Computed values

At the r2SCAN+rVV10 level, KSrPmCl6 (No. 163) (remark: 4f levels left out) shows a hull distance of 81 meV atom⁻¹ and a ρ of 2.74 g/cc.